Calculated properties

Ba2HfNbO6 [P4/mmm] by AM05 -> conventional cell volume 140.5 Å³, number of atoms in the cell 10, volume per atom 14.05 Å³
Ca2PbO4 [I4/mmm] by r2SCAN -> conventional cell volume 212.5 Å³, number of formula units Z 2
Li2Ca2Mg2Sn2Te7 [R-3m] by r2SCAN -> conventional cell volume (hexagonal axes) 1305 Å³, number of formula units Z 3, volume per atom 28.99 Å³
tetragonal Zr$_{2}$PtSiGe [I4/m] by r2SCAN+SOC -> conventional cell volume (Z = 8) 690.8 Å³, volume per atom 17.27 Å³
tetragonal TiWZn$_{6}$ [P4/mmm] by LDA -> conventional cell volume (8 atoms) 107.5 Å³
orthorhombic Y$_{9}$Sn$_{4}$S$_{10}$ [Cmmm] by r2SCAN -> conventional cell volume 1085 Å³, number of atoms in the cell 46, volume per atom 23.58 Å³
tetragonal ZnHf$_{2}$N$_{3}$I [P4/mmm] by PW91 -> conventional cell volume (7 atoms) 107.0 Å³
tetragonal AuScTe$_{2}$ [P4/mmm] by PBE -> conventional cell volume 92.76 Å³, number of formula units Z 1